| compound | symmetry | functional | mean distance from the Ga site to its 4 nearest neighbours [Å] |
|---|---|---|---|
| monoclinic KGaS$_{2}$ | C2 | r²SCAN | 2.286 |